DFT results

r²SCAN predicts that KAgF3 (No. 62) has a volume of the conventional unit cell (Z = 4) of 321.6 Å³.

r²SCAN+rVV10 predicts that Rh2OS2 (No. 154) has a volume of the conventional unit cell (Z = 3) of 205.8 Å³.

r²SCAN+SOC predicts that Ag4CuAuN2Te8 (No. 81) has a volume of the conventional unit cell (Z = 1) of 420.2 Å³ and a volume per atom of 26.26 Å³.

PBEsol+D3(BJ) predicts that Cs3Mg3Br7Cl2 (No. 12) has a volume of the conventional unit cell (Z = 2) of 870.4 Å³.

PBE gives ZrMoCS (No. 187) a volume of the conventional unit cell (Z = 2) of 113.3 Å³ and a volume per atom of 14.17 Å³.

HSE06 predicts that Gd3YIr6Ga2 (No. 160) has a volume of the conventional unit cell (hexagonal axes, Z = 3) of 646.2 Å³ and a volume per atom of 17.95 Å³.

optB86b-vdW gives zinc-blende GaP a volume of the conventional unit cell (Z = 4) of 164.4 Å³ and a volume per atom of 20.55 Å³.

r²SCAN gives WAl4 (No. 8) a volume of the conventional unit cell of 474.0 Å³ and a number of atoms in the cell of 30.

r²SCAN predicts that Rh2CuIn (Fm-3m) has a volume of the conventional unit cell (Z = 4) of 234.2 Å³ and a volume per atom of 14.64 Å³.

PBE gives L12 Ag3In a volume of the conventional unit cell (Z = 1) of 75.98 Å³ and a volume per atom of 19.00 Å³.

PBEsol predicts that ordered NiGe0.25Si0.75 (No. 99) has a volume of the conventional unit cell of 93.59 Å³, a number of atoms in the cell of 8 and a volume per atom of 11.70 Å³.

SevenNet-l3i5 (machine-learned potential) gives rhombohedral SmOF a volume of the conventional unit cell (hexagonal axes) of 262.1 Å³ and a number of formula units Z of 6.

r²SCAN+rVV10 predicts that Lu2O2Se (No. 194) has a volume of the conventional unit cell of 160.4 Å³ and a number of formula units Z of 2.

r²SCAN predicts that SrAuGaN (No. 129) has a volume of the conventional unit cell (Z = 2) of 152.1 Å³ and a volume per atom of 19.01 Å³.

PBE predicts that CsCl-type MgPd (Pm-3m) has a volume of the conventional unit cell of 32.42 Å³ and a number of atoms in the cell of 2.

r²SCAN gives BaNb2O6 (No. 51) a volume of the conventional unit cell (Z = 2) of 254.0 Å³.

PET-OMAD-S (machine-learned potential) predicts that K2PtSe2 (Immm) has a volume of the conventional unit cell of 264.2 Å³ and a number of atoms in the cell of 10.

MACE-MPA-0 (machine-learned potential) predicts that Cd3SSe2 (No. 164) has a volume of the conventional unit cell of 136.3 Å³ and a number of atoms in the cell of 6.

r²SCAN predicts that WTaC2 (No. 156) has a volume of the conventional unit cell of 53.32 Å³, a number of formula units Z of 1 and a volume per atom of 13.33 Å³.

PBE gives Ca3PF3 (Pm-3m) a volume of the conventional unit cell of 149.0 Å³ and a number of formula units Z of 1.

r²SCAN predicts that Rb3NaCd2F9 (P-3m1) has a volume of the conventional unit cell (15 atoms) of 249.3 Å³ and a volume per atom of 16.62 Å³.

r²SCAN+rVV10 predicts that As2TeSeS (No. 9) has a volume of the conventional unit cell (20 atoms) of 588.2 Å³ and a volume per atom of 29.41 Å³.

PBEsol predicts that WMoRhCu (Pmmm) has a volume of the conventional unit cell of 55.68 Å³ and a number of atoms in the cell of 4.

r²SCAN predicts that WMoSi4 (No. 141) has a volume of the conventional unit cell of 321.9 Å³, a number of formula units Z of 4 and a volume per atom of 13.41 Å³.

r²SCAN+U+rVV10 gives (VO)2(SO4)2·H2O (No. 2) a volume of the conventional unit cell of 419.9 Å³, a number of formula units Z of 2 and a volume per atom of 12.35 Å³.

HSE06 gives BaZnAlGa2 (No. 44) a volume of the conventional unit cell of 224.0 Å³ and a number of formula units Z of 2.

BEEF-vdW gives SiGe (Fmmm) a volume of the conventional unit cell of 373.4 Å³ and a number of atoms in the cell of 16.

r²SCAN gives Ag2InO4 (I41/a) a volume of the conventional unit cell of 336.4 Å³ and a number of atoms in the cell of 28.

r²SCAN gives Sc2Hf2GeSi2Se (No. 63) a volume of the conventional unit cell of 583.0 Å³ and a number of formula units Z of 4.

r²SCAN gives ScAuGe (No. 186) a volume of the conventional unit cell (Z = 2) of 112.0 Å³.

r²SCAN+U predicts that CaBiCrO5 (No. 14) has a volume of the conventional unit cell of 507.8 Å³ and a number of formula units Z of 4.

MS-PBEl gives LiMgLa2Rh2Si4 (No. 21) a volume of the conventional unit cell (Z = 2) of 366.5 Å³.